Computed values

crystal, symmetry, theory, result
LiZrIrPb, F-43m, r2SCAN, magnetic moment 0.00 μB per formula unit
CsAgZrTe2S, Pnma, r²SCAN+rVV10, total spin moment 0.00 μB/formula unit
triclinic LiLuAu₂Cl₆, No. 2, r2SCAN, net magnetic moment per formula unit 0.00 μB
cubic HfMo₃C₃, No. 221, r2SCAN, net moment 0.00 μB per formula unit
tetragonal vanadium difluoride, No. 136, r2SCAN, net moment 0.00 μB/formula unit
hexagonal LuZnIn, No. 186, r2SCAN, total magnetic moment 0.00 μB/formula unit
orthorhombic Co₃Ni₅, No. 25, r2SCAN, total magnetic moment per formula unit 9.17 μB
orthorhombic Hf₃Co₂Ni₂Si₄, No. 44, r2SCAN, total magnetic moment 0.00 μB per formula unit